Computed values

compound & symmetry & method & result \\
\hline
SrCuO₂(O₂) & P1̄ & r²SCAN+U & magnetic moment 0.00 μB/formula unit \\
AcCuSnSe₃ & Cmcm & r²SCAN+rVV10 & magnetic moment 0.00 μB per formula unit \\
Ni2Ir & Cmcm & r²SCAN & magnetic moment per formula unit 2.0 μB \\
CuVO3 & Im-3 & r²SCAN & magnetic moment 0.00 μB/formula unit \\